Calculated properties

Task: estimate the PET-OMAD-S (machine-learned potential) result for CdMg₃Zn₄Se₈ (P3m1, #156).
Answer: unit cell volume 391.0 Å³ and number of atoms in the cell 16